Zn3Zr (space group P63/mmc) by DFT (r2SCAN) -> conventional cell volume (8 atoms) 128.1 Å³